Pd₂PtBi₄ (C2/m) | r²SCAN+rVV10 | absorption cross section per unit volume of a small sphere in water from 400 to 700 nm 16 μm²/μm³ | absorption cross section per unit volume of a small sphere in water from 700 to 1350 nm 3.2 μm²/μm³
orthorhombic ZrO₂(100) on a cubic ZnAl₂S₄(100) substrate | r²SCAN+rVV10 | ideal work of separation 1.20 J m⁻² | shortest distance across the interface 1.74 Å | interfacial dipole energy -1.24 eV
La₁₂Pd₅Sn (Immm) | DFT-r2SCAN | tin electric field gradient (Vzz) 5.67 ×10²¹ V/m² | EFG asymmetry (Sn) 0.82
KBeTiTe₃ (P2₁/m) | r²SCAN+rVV10 | N(EF) 0.12 per eV per atom
MnVBr₄ (P2/m) | r²SCAN+U+rVV10 | computed band gap Eg 3.09 eV
GdScO3 (R-3) | DFT-r2SCAN | constant-volume specific heat (Cv, 298 K) 0.400 J/(g K)
ordered Ga₀.₅Al₁.₅NP (P3m1) | MS1 | formation energy -0.57 eV per atom
Cd3ZnSe4 (P-43m) | r²SCAN with spin–orbit coupling | intrinsic S at T = 600 K (DOS scattering model) -909 μV K⁻¹ | intrinsic S at T = 900 K (DOS scattering model) -598 μV K⁻¹
Ba3MnPu2O9 (P321) | r²SCAN+U | manganese electric field gradient (Vzz) 0.20 ×10²¹ V/m² | EFG asymmetry (Mn) 0.00 | magnitude of CQ(Mn) 1.62 MHz | Mn NQR frequency ν_NQR (highest line) 0.486 MHz
BaPbI₄ (C2/m) | r²SCAN+rVV10 | average Bader volume of Ba 29.4 Å3 | average Bader volume of Pb 27.4 Å3 | average Bader volume of I 54.8 Å3
Co₃ZnAl₂ (P4/mmm) | DFT-r2SCAN | N(EF) 0.32 per eV per atom
GeTe, neutral Ge vacancy in a sheet, 32-atom cell | DFT-r2SCAN | computed maximum gap around the Fermi energy 1.736 eV | computed ε(lowest unoccupied) − ε(highest occupied) 0.000 eV